cubic yttrium(III) oxide, point defect N(O)
functional: r2SCAN
metastable (4+/3+) charge transition level above the VBM: 0.43 eV
metastable (3+/2+) charge transition level above the VBM: 0.45 eV
metastable (2+/1+) charge transition level above the VBM: 1.24 eV
metastable (1+/0) charge transition level above the VBM: 0.58 eV

beta-CoSn₃
functional: r2SCAN+DMFT at 600 K with a fixed double counting, paramagnetic
energy gap from paramagnetic DMFT: 0.0 eV
m*/m_band (DMFT): 1.30
γ_DMFT per f.u.: 5.4 mJ/(mol K²)
maximum DMFT instantaneous local moment √⟨m_z²⟩: 1.38 μB
largest long-lived local moment along one axis in paramagnetic DMFT: 0.20 μB
expt.: CoSn3 (phase not stated): band gap = 0 eV (metallic, no gap)

Hf₂V₃Al (R3̄m)
functional: r2SCAN
V–V nearest-neighbor distance: 2.58 Å
distance between the nearest vanadium and aluminum atoms: 2.67 Å
distance between the nearest hafnium and aluminum atoms: 3.04 Å

V₂CrAs₄ (C2/m)
functional: r2SCAN
Cr quadrupolar coupling constant C_Q (absolute value): 3.32 MHz
highest zero-field quadrupole resonance frequency of the Cr nuclei: 1.70 MHz

Pb₃Sn₂S₂Se₃ (R3m), (112̄0)-plane biaxial strain: -1.5%, cell clamped out of plane
functional: r2SCAN+rVV10
calculated band gap: 0.00 eV

Ba₄MgAu₃ (Pmm2)
functional: r2SCAN
product of resistivity and electron mean free path along the least favourable axis: 52.5 ×10⁻¹⁶ Ω m²

NaAu(IO₃)₄ (P1), free carriers (electrons)
functional: r2SCAN with spin–orbit coupling
(S²σ/τ)_max at T = 300 K: 11 ×10¹⁰ W/(m K² s)
(S²σ/τ)_max at T = 600 K: 11 ×10¹⁰ W/(m K² s)
(S²σ/τ)_max at T = 900 K: 8.7 ×10¹⁰ W/(m K² s)

Cs₂CeSc₂Se₆ (C2/m)
functional: r2SCAN+rVV10
valence-band separation E_v1 − E_v2: 0.01 eV

Na₃AgO₂ (Ibam), point defect Va(Na), Wyckoff site 8g, x = 0, y = 0.26, z = 0.25, growth conditions minimizing the defect's E_form
functional: r2SCAN with HSE06 band edges
remark: further charges may be stable
defect formation energy ΔH_D,q (q = -1, E_F = E_V): 1.39 eV

Cd₅Zn₂Se₃Te₄ (R3m)
functional: PBEsol
modulus of rigidity (Hill average): 16.79 GPa
aggregate Young's modulus Y (VRH): 45.09 GPa
C11: 74.23 GPa
C12: 35.75 GPa
C13: 32.47 GPa

HoAgTe₂ (P4̄2₁m)
functional: HSE06
900 K conductivity-to-relaxation-time ratio (undoped): 0.00093 ×10¹⁸ per Ω m s

monoclinic zirconium oxide (P2₁/c), Sr(Zr)–Mg(Zr) complex
functional: PBE0
remark: the host may rearrange around Mg_Zr–Sr_Zr(0)
metastable (0/1-) charge transition level above the VBM: 1.54 eV

HfNb4 (C2/m)
functional: LDA
electronic density of states near the Fermi level (within about 0.2 eV): 1.470 states/eV per atom

AlB2-type chromium diboride, Cr 2p photoelectron line, reference: chromium, in space group 229
functional: r2SCAN
BE relative to E_F: 574.57 eV
ΔBE: 0.31 eV
core-level shift excluding final-state screening: -0.26 eV
final-state contribution to the core-level shift: 0.56 eV

La₃PtGa₃ (Imm2)
functional: r2SCAN
spontaneous magnetization: 0.028 T
electron spin polarisation at ε_F: -4 %

Ni6GeTe2 (I4mm)
functional: HSE06
largest absolute integrated magnetization in any Ni atomic sphere: 0.88 μB

RbFe₂SnBr₈ (P1)
functional: r2SCAN+U+rVV10
total magnetic moment per atom: 0.00 μB per atom

La₂AgAu (Pmc2₁)
functional: r2SCAN
n(La 5d) per atom summed over filled states: 2.2
lanthanum 5d band centre (filled states only, Fermi level at zero): -1.87 eV
n(La 4f) per atom summed over filled states: 0.1
lanthanum 4f band centre (filled states only, Fermi level at zero): -2.00 eV
n(Ag 4d) per atom summed over filled states: 9.7
silver 4d band centre (filled states only, Fermi level at zero): -5.33 eV

MgHf₃S₆ (C2/m)
functional: r2SCAN+rVV10
current spin polarization P (majority minus minority): 0.00 %
root-mean-square Fermi speed ⟨v_F²⟩^(1/2): 5.16 10⁵ m/s
minimum plasma energy ħω_p over all directions: 2.70 eV
resistivity–MFP product: 21.6 10⁻¹⁶ Ω m²
best-axis resistivity scaling figure of merit ρ_0 × λ: 16.4 10⁻¹⁶ Ω m²
ρ_0λ along the worst transport axis: 35.1 10⁻¹⁶ Ω m²

NaCd₂InS₄ (I4̄2m)
functional: r2SCAN
formation enthalpy: -0.95 eV per atom

Sn2O3 (P21/c)
functional: PBEsol
calculated band gap: 1.25 eV

TaZn₅ (Cmmm)
functional: r2SCAN
average QTAIM charge of Ta: 0.78 e
average QTAIM charge of Zn: -0.16 e

Sc5Zr3 (Pmm2)
functional: r2SCAN
number of interstitial electrons per formula unit: 0.47

melt-quenched amorphous Si₂₃.₉Sr₁₀.₈Al₂.₆O₆₂.₆
functional: r2SCAN+rVV10
remark: a learned potential made the glass
ρ: 3.06 g/cm^3